r²SCAN+rVV10 gives monoclinic Ag (space group C2/m, no. 12) a unit cell volume (114 atoms) of 1974 Å³.

r2SCAN gives monoclinic Ba4Ni4SiGe7 (space group Cm, no. 8) a cell volume of 691.9 Å³ and a number of formula units Z of 2.

r²SCAN+U gives monoclinic Fe2O3 (space group C2/c, no. 15) a unit cell volume of 420.8 Å³ and a number of formula units Z of 8.

r2SCAN gives trigonal SnRe2O6 (space group P-31m, no. 162) a conventional cell volume (Z = 1) of 98.37 Å³.

r²SCAN+U predicts that orthorhombic CaBiFeO4 (space group Pna21, no. 33) has a cell volume V (28 atoms) of 429.8 Å³.

r2SCAN gives orthorhombic WCr2Si6 (space group C222, no. 21) a cell volume (Z = 2) of 220.7 Å³.

PET-MAD-S 1.6+D3(BJ) (machine-learned potential) gives triclinic Re2SSe3 (space group P-1, no. 2) a unit cell volume (12 atoms) of 245.0 Å³ and a volume per atom of 20.41 Å³.

PBE predicts that hexagonal KSnAsCl2 (space group P-6m2, no. 187) has a volume of the conventional unit cell (Z = 1) of 167.0 Å³.

PBE+D3(BJ) gives trigonal SnZrS4 (space group P3m1, no. 156) a unit cell volume of 268.3 Å³ and a number of atoms in the cell of 12.

rev-vdW-DF2 gives hexagonal HfReS2Se2 (space group P-6m2, no. 187) a cell volume (Z = 1) of 126.8 Å³.

vdW-DF3-opt2 predicts that rhombohedral GaGeS (space group R-3m, no. 166) has a unit-cell volume (hexagonal axes) of 405.5 Å³ and a number of formula units Z of 6.

PET-MAD-S 1.6 (machine-learned potential) predicts that monoclinic IrN2 (space group P21/c, no. 14) has a cell volume V (12 atoms) of 110.2 Å³.

HSEsol predicts that tetragonal GdAg2 (space group I4/mmm, no. 139) has a conventional cell volume of 127.9 Å³, a number of atoms in the cell of 6 and a volume per atom of 21.32 Å³.

r2SCAN predicts that MgCo4Ge6 (space group I-42m) has a volume of the unit cell (22 atoms) of 320.3 Å³.

PET-OMAD-S (machine-learned potential) gives NbWAl6 (space group Cmmm) a volume of the unit cell (48 atoms) of 730.5 Å³ and a volume per atom of 15.22 Å³.

r²SCAN+rVV10 predicts that cubic BaTiO3 has a cell volume of 63.15 Å³, a number of atoms in the cell of 5 and a volume per atom of 12.63 Å³.